Simulation summary

Crystal, Symmetry, Functional, γ_el [mJ/(mol K²)]
Mo2 Ta1 W1, #71, PBEsol+DMFT, 3.944
Au1 In1 Ni2 Sn4, #164, PBEsol+DMFT, 8.368